DFT results

orthorhombic Zr₂Zn₃Al₃ in Pmmm, no. 47 / DFT (r2SCAN) / ρλ figure of merit along the worst transport axis: 18.3 ×10⁻¹⁶ Ω m²
rhombohedral RbK₂Au₃Sb₂ in R3̄m, no. 166, antimony-121 Mössbauer spectra / r2SCAN+rVV10 / δIS (Sb, rel. to InSb): 0.78 mm/s / Sb quadrupole coupling constant: -1.40 mm/s / zz component of the Sb electric-field-gradient tensor in its principal axis system: 3.19 ×10²¹ V/m² / Sb quadrupolar asymmetry parameter ηQ: 0.00
chalcopyrite CdSnSb₂ / r2SCAN+rVV10 / centroid of the occupied Sb 5s PDOS (EF = 0): -9.44 eV / number of electrons in occupied 5p states per Sb atom: 3.8 / centroid of the occupied Sb 5p PDOS (EF = 0): -2.56 eV
SrBiFeTiO6 in R3 / r2SCAN+U / mass density: 6.73 g/cc / signed distance to the hull of all other phases (positive above): 33 meV per atom
monoclinic MoC₃OS₂Cl₇ in Pc, no. 7 / r2SCAN+U+rVV10 / conduction-band effective mass: 5.60 m0
tetragonal WSi₂ / Eliashberg theory (on r2SCAN's linear response, with PBEsol's spin-orbit correction) / Sommerfeld coefficient γ (r2SCAN, SOC-corrected where applicable): 0.48 mJ/(mol K²) / superconducting transition temperature from anisotropic Eliashberg theory in r2SCAN, including any correction for spin-orbit coupling: 0.0 K / electron-phonon coupling strength: 0.08 / superconducting critical temperature Tc from the isotropic Eliashberg equations: 0.0 K / electron–phonon coupling constant times mean square phonon energy (r2SCAN, including any spin–orbit correction): 80 meV² / logarithmic moment ω_log of the Eliashberg spectral function at the r2SCAN level, after any spin-orbit correction: 24.5 meV
Zn3SeS2 in Cc, interstitial H / DD-RSH-CAM / transition level (+1/-1) above Ev: 2.34 eV / transition level (+1/-1) below Ec: 1.31 eV
rhombohedral LiBiSeS in R3m, no. 160 / hybrid DFT (HSE06) / theoretical min. direct gap: 1.81 eV / theoretical SOC-corrected band gap: 1.04 eV / theoretical direct gap Eg,dir with spin-orbit coupling included: 1.06 eV
monoclinic Ga₂O₃, Rh substituting for Ga / the study of a defect (r2SCAN, against HSE06's band edges) / ΔEf of the defect at midgap under optimal growth conditions for its formation: 0.16 eV
trigonal Pr₂O₂Se(011̄1) grown on tetragonal AgAlSe₂(110), coincidence cell 2 / r2SCAN+rVV10 with HSE06 band edges (remark: 4f levels left out) / VBM of Pr₂O₂Se relative to AgAlSe₂: 0.384 eV / CBM of Pr₂O₂Se relative to AgAlSe₂: 1.07 eV
tetragonal VZn₂ in I4/mmm, no. 139 / DFT (r2SCAN) / bulk elastic modulus: 111 GPa
chalcopyrite AgGaS₂ in I4̄2d, no. 122 / PBE+D3 / elastic stiffness coefficient c33: 77.7 GPa / elastic stiffness coefficient c44: 21.7 GPa / elastic stiffness coefficient c66: 32.4 GPa [experiment: C33 = 75.8 GPa (tetragonal, single crystal, 298 K), C44 = 24.1 GPa (chalcopyrite, Brillouin scattering), C66 = 30.8 GPa (chalcopyrite, Brillouin scattering)]
cubic AgMgCr₄Se₈ in F4̄3m, no. 216 / DFT (r2SCAN) / maximum phonon frequency: 292 cm^-1 / phonon band centre: 169 cm^-1 / Debye temperature θD from the average phonon frequency: 325 K / largest gap in the vibrational density of states (VDOS): 14 cm^-1 / ZPE: 31.5 meV per atom / isochoric specific heat capacity (298 K): 0.337 J/(g K)
CaIrPd in Imma / v2-sregTM / theoretical energy band gap: 0.00 eV
orthorhombic Sn₃GeO₈ in Immm, no. 71, neutral antisite Ge on the Sn sublattice (site 1 of 2), 24-atom cell / DFT (r2SCAN) / average displacement of first-nearest-neighbor atoms away from the defect site: -0.098 Å / maximum host-atom displacement Δr_max: 0.110 Å
monoclinic In₂Br₄ICl in Cm, no. 8, on the lattice of Sc2Br4ICl / MACE-MPA-0+D3(BJ) (machine-learned potential) / lowest ω_opt(Γ) (< 0 if imaginary): 46.85 cm^-1
orthorhombic ScNbIr₂Bi₂ in Pmn2₁, no. 31 / DFT (r2SCAN) / effective mass of electrons along the crystallographic a axis: 0.27 m0 / electron effective mass along c: 0.30 m0 / effective electron mass in the b direction: 0.41 m0
Al₀.₂₅In₀.₇₅Sb/AlSb heterostructure on a (001) In₀.₃₇₅Al₀.₆₂₅Sb substrate / HSE06 + spin-orbit coupling / CBM of AlSb relative to Al0.25In0.75Sb: 0.363 eV / VBM of Al0.25In0.75Sb relative to AlSb: 0.343 eV / theoretical band gap Eg of Al0.25In0.75Sb: 0.573 eV / theoretical band gap Eg of AlSb: 1.280 eV
rhombohedral Hf₂GaN in R3̄m, no. 166 / DFT (r2SCAN) / ρλ figure of merit along the worst transport axis: 15.7 ×10⁻¹⁶ Ω m²
orthorhombic Zr₂RhZn in Amm2, no. 38 / DFT (r2SCAN) / average Bader volume per Zr atom: 15.3 Å³ / average Bader volume per Rh atom: 23.8 Å³ / average Bader volume per Zn atom: 19.6 Å³
hexagonal Hf₃ZrIn₃ in P6₃/m, no. 176, neutral B at an interstitial site, 28-atom cell, from the pure elements / DFT (PBEsol) / E_f: -1.21 eV
tetragonal NiRhPdSn in I4̄m2, no. 119 / DFT (r2SCAN) / average spin moment ms per Ni site including the moments it induces: 0.98 μ_B
tetragonal BeCN₂ in I4̄2d, no. 122, S substituting for N, in equilibrium with the phases into which the crystal would decompose / r2SCAN with HSE06 band edges / formation energy at the VBM for charge state +1: 0.46 eV / formation energy at the VBM for charge state 0: 3.88 eV / formation energy at the VBM for charge state -1: 6.30 eV / formation energy at the VBM for charge state -2: 11.33 eV / formation energy at the VBM for charge state -3: 16.52 eV
tetragonal Ru₄CoAl₅ in P4/mmm, no. 123 / RPA@PBEsol (remark: doubtful: it includes the strain energy of another functional's geometry) / E_f: -0.60 eV/atom